Simulation summary

Calculations on Mg3Te2Se (Cc) with r²SCAN+rVV10 and r²SCAN yield a conduction-band Fröhlich electron–phonon coupling constant of 0.580, a binding energy of the electron polaron of 22 meV, a m*_pol (electron) of 0.22 mₑ and an effective longitudinal optical phonon frequency of 38 meV.
Calculations on AgCrRb₂S₄ (#70) with r²SCAN+rVV10 shifted to the HSE06 gap yield a calculated absorption edge offset above E_g of 0.11 eV, a direct absorption coefficient at 589 nm of 4.0 per μm and an ideal solar cell efficiency η (thickness L = 0.5 μm, direct absorption) of 29.0 %.